DFT results

Within GGA-PBEsol, MnP-type PtGe (space group Pnma) is found to have a conventional cell volume of 129.4 Å³ and a number of formula units Z of 4.
Within optB88-vdW, rhombohedral In1 N2 Sc1 (space group R-3m) is found to have a conventional cell volume (hexagonal axes) of 146.4 Å³, a number of formula units Z of 3 and a volume per atom of 12.20 Å³.